tetragonal Ba₃HfPb₂O₉ in P4/mmm / SevenNet-l3i5 (machine-learned potential) / volume of the unit cell 238.8 Å³ / number of atoms in the cell 15 / volume per atom 15.92 Å³